Calculated properties

According to AM05, Ag5SbS4 [Cmc21] has a conventional cell volume of 818.4 Å³ and a number of atoms in the cell of 40.

At the r2SCAN level, tetragonal PdS [P42/mmc, No. 131] shows a conventional cell volume of 75.36 Å³ and a number of atoms in the cell of 4.